Calculations on electrons in ScAgGe (space group P-62m) with HSE06+SOC yield a Seebeck coefficient at 300 K and a carrier concentration of 1e+18 cm⁻³ of -22 μV/K, a Seebeck coefficient at 300 K and a carrier concentration of 1e+19 cm⁻³ of -22 μV/K, a Seebeck coefficient at 300 K and a carrier concentration of 1e+20 cm⁻³ of -24 μV/K and a Seebeck coefficient at 300 K and a carrier concentration of 1e+21 cm⁻³ of -6 μV/K.